Calculations on Mg1 Pt1 Sn2 (Cmcm, #63) with r²SCAN yield a states at the Fermi level of 0.29 per eV per atom.
Calculations on TiTa2W8 (C2/m) with PET-MAD-S 1.6 (machine-learned potential) yield a bulk modulus of 207 GPa.
Calculations on the Mössbauer signal from 119Sn nuclei in Ag1 Au7 Ga2 Sn2 (I4/mmm, #139) with r²SCAN yield an isomer shift against CaSnO3 or SnO2 (Sn) of 2.47 mm/s, a quadrupole splitting (Sn) of 0.06 mm/s, a field gradient Vzz (Sn) of -0.71 ×10²¹ V/m² and a field gradient's asymmetry (Sn) of 0.39.
Calculations on ScAuAl (P-62m) with r²SCAN yield a unscreened plasma energy of free electrons of 3.90 eV, a least unscreened plasma energy over polarisations of 2.54 eV, a lowest plasmon of 12.81 eV, a plasmonic quality −ε1/ε2 at 633 nm of 0.06, a sunlight absorbed by an opaque piece of 42 % and a daylight through a 10 nm film of 24 %.
Calculations on Mg2Zn2SiN4 (Pbca) with r2SCAN+rVV10 yield a density of 4.32 g/cm³, an energy above competing phases of 53 meV/atom and a cohesive energy of 4.24 eV/atom.
Calculations on Cu2 La1 Si3 (P6/mmm, #191) with HSEsol yield a density of states within about 0.2 eV of the Fermi level of 0.235 states/eV per atom, a shear modulus (Hill average) of 53.65 GPa, a Young's modulus (Hill average) of 139.6 GPa, an elastic constant C11 of 180.9 GPa, an elastic constant C12 of 87.81 GPa and an elastic constant C13 of 69.26 GPa.
Calculations on Sr2Au4Zn3Ga (P-4m2) with r²SCAN yield a field gradient Vzz (Sr) of 0.68 ×10²¹ V/m², a field gradient's asymmetry (Sr) of 0.67, a quadrupole coupling size (Sr) of 5.00 MHz, a highest NQR line (Sr) of 0.803 MHz, a field gradient Vzz (Ga) of -0.42 ×10²¹ V/m² and a field gradient's asymmetry (Ga) of 0.00.
Calculations on Mg1 Nd2 O6 Ru1 (P21/c, #14) with r²SCAN (remark: 4f levels left out) yield an energy above hull of 0.0 meV/atom, a density of 7.01 g/cm³ and a net moment without 4f moments of 2 μB per formula unit.
Calculations on S5 Th2 (Pbcn, #60) with r²SCAN yield an elastic constant (C44) of 43.2 GPa, an elastic constant (C55) of 71.1 GPa and an elastic constant (C66) of 43.7 GPa.
With r²SCAN, we obtain for HfTa5Mo6 (Immm) a states at Fermi level with spin-orbit coupling of 0.84 per eV per atom.
Calculations on Y6InTe5 (C2/m) with r2SCAN+rVV10 yield a plasma frequency of 3.87 eV, a rms Fermi velocity of 6.45 ×10⁵ m/s, a resistivity times mean free path of 21.8 ×10⁻¹⁶ Ω m², a lowest plasma frequency of 3.79 eV, a highest plasma frequency of 3.96 eV and a resistivity times mean free path along best axis of 21.3 ×10⁻¹⁶ Ω m².
With AM05, we obtain for Ag1 Ca1 P1 Sr1 (F-43m, #216) a lowest optical phonon at the zone centre (negative if imaginary) of 89.89 cm⁻¹.
Calculations on O15 Sr5 Ta4 (P-3c1, #165) (at 600 K) with r²SCAN yield a lattice thermal conductivity within one 100 nm grain (a) of 1.9 W/(m K), a lattice thermal conductivity within one 100 nm grain (b) of 1.9 W/(m K) and a lattice thermal conductivity within one 100 nm grain (c) of 1.5 W/(m K).
Calculations on Cu1 In1 Mo3 O8 (P63mc, #186) with r²SCAN yield a volume of 11.5 Å³/atom.
With r2SCAN+rVV10, we obtain for a (210) slab of As1 Te1 (Fm-3m, #225) a surface energy of 0.43 J/m2.
Calculations on As1 P1 Sn1 Zn1 (I212121, #24) with HSE06 yield a computed least direct gap of 1.14 eV, a computed band gap with spin-orbit coupling of 1.07 eV and a computed least direct gap with spin-orbit coupling of 1.07 eV.